DFT-HSE06 run on Tm2CdGe2 [P4/mbm] finished: thermoelectric power of the undoped crystal at 300 K = 0 μV/K, thermoelectric power of the undoped crystal at 600 K = 2 μV/K, thermoelectric power of the undoped crystal at 900 K = 6 μV/K
DFT-r2SCAN run on Mg2AuGa8 [P4/mmm], (111) surface finished: vacuum work function = 4.22 eV
DFT-r2SCAN run on Y2RhPt [Pmc2_1] finished: ωp = 3.25 eV, √⟨v_F²⟩ = 4.22 ×10⁵ m/s, ρ0λ product = 21.3 ×10⁻¹⁶ Ω m², ωp,min = 3.08 eV, maximum plasma energy ħω_p = 3.37 eV, ρ0λ along the best axis = 20.3 ×10⁻¹⁶ Ω m²
SG4 run on TiTa2C [Cmmm] finished: density of states within about 0.2 eV of the Fermi energy = 0.519 states/eV per atom, average Fermi velocity = 3.235 10⁵ m/s
r2SCAN+U run on Ba3FeSbO7 [I4mm], neutral V_{O} defect, site 2a at 0 0 0.69, O-rich finished: formation energy E_f = 2.99 eV
DFT-r2SCAN run on Rh2O3 [Pbca] finished: K0 = 258 GPa
DFT-r2SCAN run on RbKAu2F8 [I-4] finished: CBM effective mass = 9.50 mₑ
r2SCAN+rVV10 run on CuMg12Zn3Te16 [I-43m] finished: cell volume per atom = 31.9 Å3/atom
DFT-r2SCAN run on Sc2WRu3 [P-3m1] finished: ωp = 3.95 eV, √⟨v_F²⟩ = 6.57 ×10⁵ m/s, ρ0λ product = 21.0 ×10⁻¹⁶ Ω m², ωp,min = 3.87 eV, maximum plasma energy ħω_p = 4.11 eV, ρ0λ along the best axis = 19.7 ×10⁻¹⁶ Ω m²
HSE06 with spin–orbit coupling run on rhombohedral Bi [R-3m], positive charge carriers (holes) finished: peak τ-scaled power factor σS²/τ at 300 K under the constraint abs(S) ≥ 100 μV K⁻¹ = 53 ×10¹⁰ W/(m K² s)
DFT-r2SCAN run on LaHfSbO6 [P312] finished: formation energy per atom = -2.95 eV/atom
r2SCAN+rVV10 run on LiBaP [P-6m2] finished: ratio of bulk to shear moduli (K/G) = 1.52, longitudinal sound velocity = 4.49 km s⁻¹, shear sound velocity = 2.65 km s⁻¹, average sound velocity = 2.94 km s⁻¹, Debye temperature θD = 299 K, minimum phonon thermal conductivity = 0.64 W/m·K
DFT-HSE06 run on CdZn4STe4 [Imm2] finished: cell volume per atom = 28.2 Å3/atom
DFT-r2SCAN run on wurtzite-stannite Cu2CdGeS4 [Pmn2_1] finished: net magnetization = 0.00 μB/atom
DFT-r2SCAN run on TaMnGe [P-62m] finished: K0 = 161 GPa
r2SCAN+rVV10 run on Sr2ZnBi2 [Pbcm] finished: K0 = 34 GPa
DFT-r2SCAN run on CaMgPd2Si2 [P-3m1] finished: cell volume per atom = 18.2 Å3/atom
DFT-r2SCAN run on beta-Ga2O3 [C2/m], Si_{Ga}-O_{i} complex finished: transition level (+/-) above Ev = 1.90 eV
DFT-r2SCAN run on RhZn5 [Cmmm] finished: N_4d(EF) of Rh in states/(eV·Rh atom) = 0.43, N_3d(EF) of Zn in states/(eV·Zn atom) = 0.007
r2SCAN+rVV10 run on C16H10CuF6N2O2 [P-1] finished: spontaneous magnetization = 0.032 T
DFT-r2SCAN run on Fe2Ni5Pt4 [C2/m] finished: calculated SOC-corrected band gap = 0.00 eV
PET-OMat-S+D3(BJ) (machine-learned potential) run on Mg2VI6 [P-31m], atomically thin sheet, 1 layer finished: cleaving energy = 0.23 J/m2
DFT-r2SCAN run on Ta2Fe [I4/mmm] finished: ρλ figure of merit along the worst transport axis = 21.2 ×10⁻¹⁶ Ω m², transport spin polarization = -7 %
r2SCAN with spin–orbit coupling run on CaCuTeF [P4/nmm], holes finished: (PF/τ)_max (300 K) = 11 ×10¹⁰ W/(m K² s), (PF/τ)_max (600 K) = 31 ×10¹⁰ W/(m K² s), (PF/τ)_max (900 K) = 50 ×10¹⁰ W/(m K² s)
HSE06 with spin–orbit coupling run on junction between Ge and Ga0.5625In0.4375P, pseudomorphic on Ge(110) (remark: this method failed a lab check: barrier for electrons) finished: conduction-band edge of Ga0.5625In0.4375P above that of Ge = 0.224 eV
DFT-r2SCAN run on LaPd5Sn [P4/mmm] finished: L* = 78, a* = -1, b* (CIELAB color) = 0.00, CIE 1976 a,b chroma = 1
DFT-HSE06 run on Fe2F5·2H2O [C2/c] finished: largest absolute integrated magnetization in any Fe atomic sphere = 4.12 μ_B, largest absolute integrated magnetization in any F atomic sphere = 0.11 μ_B [experiment: Fe2F5(H2O)2 (phase not stated): ordered moment = 3.86 μB (for Fe, 30 K, Fe2+, neutron powder diffraction)]
DFT-r2SCAN run on Ti4VIr3 [I4/mmm] (remark: metallic, and in good metals electrons carry most of the heat) finished: electron thermal conductivity ke at 300 K (WF law) = 21 W/m·K, ratio of bulk to shear moduli (K/G) = 2.64, longitudinal sound velocity = 5.35 km s⁻¹, shear sound velocity = 2.69 km s⁻¹, average sound velocity = 3.01 km s⁻¹, Debye temperature θD = 366 K, minimum phonon thermal conductivity = 1.0 W/m·K
r2SCAN+rVV10 run on PbAl2Te4 [P4/nbm] finished: Pb 6s orbital occupancy per atom = 2.0, centroid of the occupied Pb 6s PDOS (E_VBM = 0) = -7.65 eV, Pb 6p orbital occupancy per atom = 1.6, Al 3p orbital occupancy per atom = 1.8, Te 5s orbital occupancy per atom = 1.7, centroid of the occupied Te 5s PDOS (E_VBM = 0) = -10.52 eV
r2SCAN+rVV10 run on BiSAt [P21/m] finished: CBM effective mass = 0.26 mₑ
DFT-r2SCAN run on FeCoIr3 [R3m] finished: ⟨ε2^inter⟩ (800–2500 nm) = 78
r2SCAN+rVV10 run on Ga7Te10 [R32], at 300 K finished: single-grain lattice thermal conductivity κl (a axis, 100 nm grain) = 0.50 W/m·K, phonon thermal conductivity in the b direction inside one 100 nm grain = 0.50 W/m·K, lattice thermal conductivity κL of an individual 100 nm crystallite along the c axis = 0.95 W/m·K